When Ge4 Mo1 Ta1 Ti4 Zr2 (I4mm) is calculated with N12, the unit cell volume (24 atoms) is 392.5 Å³.
When As2 Sb2 Se1 Te5 (R3m) is calculated with SevenNet-0+D3(BJ) (machine-learned potential), the unit cell volume (hexagonal axes) is 850.3 Å³ and the number of atoms in the cell is 30.
When Mn3 Nb2 Ta1 (I4/mmm) is calculated with MACE-MPA-0 (machine-learned potential), the unit cell volume (24 atoms) is 345.9 Å³ and the volume per atom is 14.41 Å³.
We ran r2SCAN on Ge2 Si1 Sn1 (Cm) and found that its unit cell volume is 395.1 Å³, its number of formula units Z is 4 and its volume per atom is 24.69 Å³.
When CeRhTl5 (P4/mmm) is calculated with r2SCAN, the unit cell volume is 178.6 Å³ and the number of formula units Z is 1.
We ran PBEsol on Br2 I2 In1 K1 Rb2 (P2/m) and found that its unit cell volume is 331.7 Å³ and its number of atoms in the cell is 8.
We ran r2SCAN on W3Mo5 (C2) and found that its unit cell volume is 251.8 Å³ and its number of formula units Z is 2.
We ran r2SCAN on Fe1 In2 Ir2 Ni1 Ti2 (P$\bar{4}$m2) and found that its unit cell volume is 121.1 Å³, its number of formula units Z is 1 and its volume per atom is 15.14 Å³.
When Al1 O4 Sc1 Zn1 (R3m) is calculated with PBEsol+U, the unit cell volume (hexagonal axes) is 222.9 Å³ and the number of formula units Z is 3.
When Ir1 Rh1 Ta6 (Pm$\bar{3}$) is calculated with PBEsol, the unit cell volume (Z = 1) is 133.6 Å³.
When Mo2 S3 Se1 (P3m1) is calculated with PBE+rVV10L, the unit cell volume is 112.8 Å³, the number of formula units Z is 1 and the volume per atom is 18.79 Å³.
We ran PET-OMAD-S (machine-learned potential) on Mg3Al (P63/mmc) and found that its unit cell volume is 163.7 Å³ and its number of formula units Z is 2.
When Ge3 La5 (P6$_3$/mcm) is calculated with HSE06, the unit cell volume is 490.6 Å³ and the number of formula units Z is 2.
When HfSiO4 (F-43m) is calculated with PBEsol, the unit cell volume (Z = 4) is 551.4 Å³.
We ran r2SCAN on Fr1 Lu1 O2 (P6$_3$/mmc) and found that its unit cell volume (8 atoms) is 147.6 Å³.
We ran PET-MAD-S 1.6+D3(BJ) (machine-learned potential) on Na2TiMoO6 (R3) and found that its unit cell volume (hexagonal axes, 30 atoms) is 333.2 Å³.
When N18 Ta3 W8 (Amm2) is calculated with r2SCAN, the unit cell volume is 624.7 Å³ and the number of formula units Z is 2.
We ran PBEsol on Cd3 Se3 Te1 Zn1 (Pm) and found that its unit cell volume is 224.2 Å³ and its number of formula units Z is 1.
When H1 Li1 S1 (Pmc2$_1$) is calculated with PET-OMAD-S+D3(BJ) (machine-learned potential), the unit cell volume is 170.2 Å³ and the number of atoms in the cell is 12.
When O8 Ta2 Zn1 Zr1 (P2) is calculated with r2SCAN, the unit cell volume is 139.9 Å³ and the number of formula units Z is 1.
We ran PET-OMat-S (machine-learned potential) on Al1 Ga3 O6 (R3) and found that its unit cell volume (hexagonal axes, 30 atoms) is 292.3 Å³ and its volume per atom is 9.744 Å³.
When CuPt-ordered GaAlAs$_2$ (R3m) is calculated with GFN1-xTB (tight binding), the unit cell volume (hexagonal axes) is 273.7 Å³ and the number of formula units Z is 3.
When Al1 As2 Ga3 P2 (R3m) is calculated with PET-OMat-S (machine-learned potential), the unit cell volume (hexagonal axes) is 533.9 Å³ and the number of atoms in the cell is 24.
When W4TaN5 (P-6m2) is calculated with HSE06, the unit cell volume (Z = 1) is 101.6 Å³.
We ran PBEsol on Mg1 Pb4 S4 Se1 (R3m) and found that its unit cell volume (hexagonal axes) is 738.2 Å³ and its number of formula units Z is 3.
We ran r2SCAN on Mn1 Rh1 Zn2 (P4/mmm) and found that its unit cell volume (Z = 1) is 55.10 Å³.
We ran r2SCAN on Ba3 La4 O9 (R3) and found that its unit cell volume (hexagonal axes) is 949.9 Å³ and its number of formula units Z is 3.
We ran MACE-MPA-0 (machine-learned potential) on Mg3 O4 Zn1 (Pmm2) and found that its unit cell volume is 91.15 Å³ and its number of formula units Z is 1.
We ran SevenNet-0 (machine-learned potential) on InB4N2As3 (R3m) and found that its unit cell volume (hexagonal axes, Z = 3) is 400.8 Å³ and its volume per atom is 13.36 Å³.
When In1 Rb2 Sr1 (P4/mmm) is calculated with rev-vdW-DF2, the unit cell volume (4 atoms) is 216.7 Å³ and the volume per atom is 54.17 Å³.
We ran r2SCAN+rVV10 on Dy2S2ICl (Pmm2) and found that its unit cell volume is 178.8 Å³, its number of atoms in the cell is 6 and its volume per atom is 29.80 Å³.
When Sb2 Se1 Te2 (C2/m) is calculated with PET-OMAD-S+D3(BJ) (machine-learned potential), the unit cell volume (20 atoms) is 543.7 Å³ and the volume per atom is 27.19 Å³.